{"compound": "trigonal Cd₃SeTe₂", "space_group": "P3̄m1", "method": "DFT (r2SCAN)", "cell volume V [Å³]": 158.5, "number of formula units Z": 1, "volume per atom [Å³]": 26.41}